First-principles data

When D019 trititanium aluminide is calculated with MACE-MPA-0 (machine-learned potential), the cell volume V (Z = 2) is 132.8 Å³.